Computed values

r2SCAN, against HSE06's band edges gives Fᵢ in wurtzite-derived magnesium germanium nitride a distance of the deepest charge transition level from the closer band edge of 1.41 eV and an EA − EV of 1.41 eV.

r2SCAN+rVV10, against HSE06's band edges predicts that Pd on Ag's site in Ag2CdSnSeS3 [Cm] has a distance of the deepest charge transition level from the closer band edge of 0.39 eV, a depth of the donor charge transition level from the CBM of 0.74 eV, a classical barrier for nonradiative carrier capture of 0.55 eV and an acceptor PL peak energy of 0.58 eV.

r2SCAN+rVV10, against HSE06's band edges gives As_Se in SnK₂Se₂ [P2₁/c] a distance of the deepest charge transition level from the closer band edge of 0.53 eV and a dopant acceptor ionisation energy from the valence-band edge of 1.18 eV.

r2SCAN, against HSE06's band edges gives Mgᵢ in scandia [R3̄c] a distance of the deepest charge transition level from the closer band edge of 1.10 eV.